Simulation summary

- tetragonal NpPtK$_{2}$O$_{6}$ [I4/mmm, tetragonal]: r²SCAN real permittivity ε′ at 633 nm 5.4, Im(ε) at 633 nm 5.3
- CuPd5Se8 [F-43m]: r²SCAN mean net atomic charge of Cu from Bader analysis 0.46 e, mean net atomic charge of Pd from Bader analysis 0.28 e, mean net atomic charge of Se from Bader analysis -0.23 e
- hexagonal In$_{2}$BaP$_{2}$(10-11) surface [P6$_{3}$/mmc, hexagonal], top layer a half layer of BaIn$_{2}$, then In, from the bulk band edges: r2SCAN+rVV10 surface electron affinity χ 1.88 eV
- FeSc2TaS6 [I41/amd]: r2SCAN+rVV10 calculated density 4.19 g/cm^3, energy relative to the most stable decomposition products 93 meV/atom, atomization energy per atom 5.52 eV atom⁻¹, electronic density of states at the Fermi level N(E$_{F}$) 0.21 per eV per atom
- tetragonal molybdenum iron boride [P4/mbm, tetragonal]: r²SCAN 4d-projected local density of states at the Fermi level per eV per molybdenum atom 0.59, 3d-projected local density of states at the Fermi level per eV per iron atom 0.50, 2p-projected local density of states at the Fermi level per eV per boron atom 0.082
- triclinic MnTlGe$_{2}$Br$_{8}$ [P-1, triclinic]: r2SCAN+U+rVV10 intralayer hole effective mass 1.0 m0, hole density-of-states effective mass 1.0 m0, 300 K effective density of valence-band states N$_{V}$ 2.7e+19 cm^-3, VB1–VB2 splitting in the spin channel of the VBM 0.24 eV, splitting between the highest spin-up and highest spin-down valence states 0.11 eV
- triclinic Rb$_{3}$GePSe$_{7}$ [P-1, triclinic], F atom occupying a Se lattice site, site 2i at 0.46 0.08 0.28: r2SCAN+rVV10 with HSE06 band edges zero-phonon line for hole capture in charge state 0 1.21 eV, structural relaxation energy after a defect of charge 0 captures a hole 0.72 eV, average phonon energy ⟨ħω⟩ for hole trapping at a defect of charge 0 20 meV, S (Huang–Rhys, lower bound) for h⁺ capture at q = 0 36.3, classical nonradiative hole-trapping barrier (defect charge 0 before capture) 0.08 eV, luminescence peak if a centre of charge 0 captures a hole radiatively 0.48 eV
- C18H10Cr2O6 [P21/c]: r2SCAN+rVV10 atomic volume 10.6 Å³/atom
- Y3Fe [Cmcm]: r²SCAN logarithmic volume derivative of the magnetic moment 0.77, inverse volume compressibility 45.5 GPa
- triclinic C$_{14}$H$_{24}$Br$_{3}$CoN$_{4}$ [P-1, triclinic]: r2SCAN+rVV10 44 component of the elastic stiffness tensor in Voigt notation 10.6 GPa, 55 component of the elastic stiffness tensor in Voigt notation 11.6 GPa, 66 component of the elastic stiffness tensor in Voigt notation 4.4 GPa, 14 component of the elastic stiffness tensor in Voigt notation 1.3 GPa, 15 component of the elastic stiffness tensor in Voigt notation 8.5 GPa, 16 component of the elastic stiffness tensor in Voigt notation 0.3 GPa
- orthorhombic InYBa$_{2}$O$_{5}$ [Cmc2$_{1}$, orthorhombic], at 600 K: r²SCAN third- to second-order force ratio F$_{3}$/F$_{2}$ in percent at classical thermal displacements 26, percentage contribution of four-phonon processes to the scattering of heat-carrying phonons 17, percentage of lattice thermal conductivity from wave-like tunnelling 33
- orthorhombic PtRhRuV [Pmmm, orthorhombic]: r²SCAN principal component of the electric field gradient at the vanadium site 0.80 ×10²¹ V/m², asymmetry parameter of the electric field gradient at V 0.30, modulus of the vanadium nuclear quadrupole coupling e²Qq/h 1.01 MHz, highest ν$_{NQR}$(V) 0.214 MHz, principal component of the electric field gradient at the ruthenium site -3.71 ×10²¹ V/m²